crystal & space group & functional & nearest neighbours (Pt–F) [Å] & nearest neighbours (Co–F) [Å] \\
\hline
CoPtF$_6$ & R$\bar{3}$ & r2SCAN+U & 1.95 & 2.02 \\